Computed values

rhombohedral erbium oxyfluoride was studied in r2SCAN meta-GGA, where its theoretical density equals 8.88 g/cm³ and its energy above the lowest-energy combination of other phases equals -22 meV/atom. Experiment gives ErOF (phase not stated) a density of 8.65 g/cm³. an orthorhombic Ni₂Ge(001)/hexagonal AlN(10-10) stack was studied in r2SCAN+rVV10 (remark: this method failed a lab check: work of separation), where its separation work equals 2.56 J/m². cubic lanthanum aluminum oxide La₆Al₂O [Fm-3m] was studied in r2SCAN meta-GGA, where its bulk elastic modulus equals 42 GPa. Within r2SCAN meta-GGA, hexagonal intermetallic VAl₅ [P6₃22] is found to have a Fermi-level density of states of 0.47 per eV per atom. Within r2SCAN meta-GGA, a neutral Ti vacancy in Ti2GeSi3 [Pmmn] (site 2a at 0.25 0.25 0.14, Ti-rich) is found to have a defect formation energy (no ionic relaxation) of 3.14 eV and a net magnetic moment change Δμ of 0.0 Bohr magnetons. rhombohedral potassium tetraselenoantimonate [R3c] (absolute temperature 300 K) was studied in r2SCAN+rVV10, where its percentage ratio of third-order to harmonic forces under classical thermal sampling equals 23, its percentage share of four-phonon interactions in the scattering of heat-conducting phonons equals 32 and its percentage of lattice thermal conductivity from wave-like tunnelling equals 48. In4TeSe2 [Pnnm] was studied in r2SCAN+rVV10, where its lattice contribution to the thermal conductivity at 300 K, maximized over direction (Boltzmann equation, r2SCAN functional) equals 1.20 W/(m K). SnSe₂ monolayer contacted by Mo(110) was studied in r2SCAN+rVV10 (remark: the sheet didn't stay whole), where its unrelaxed work of adhesion equals 6.20 J/m², its interlayer distance equals 1.95 Å, its work function Φ of the contact equals 4.68 eV and its vacuum level shift on adding the 2D layer equals 0.831 eV. La2CoIr [Amm2] was studied in r2SCAN meta-GGA, where its mean La Bader volume equals 23.7 Å³, its mean Co Bader volume equals 21.2 Å³ and its mean Ir Bader volume equals 28.4 Å³. Within r2SCAN+rVV10, SrLaAgS3 [C2/m] is found to have a shear modulus G of 27.5 GPa, a modulus of elasticity of 71.4 GPa, a Poisson's ratio σ of 0.30, a theoretical density of 4.81 g/cm³, a K of 58.1 GPa and a universal elastic anisotropy (AU) of 0.31. Within GGA-PBEsol, rhombohedral AlB₂In₂N₅ [R3m] is found to have a volume of 10.4 Å³ per atom. Ba2SnF8 [C2/m] was studied in HSE06 hybrid DFT, where its calculated lowest direct bandgap equals 6.73 eV, its calculated band gap in the presence of spin-orbit coupling equals 6.71 eV and its calculated minimum direct band gap with spin-orbit coupling equals 6.71 eV.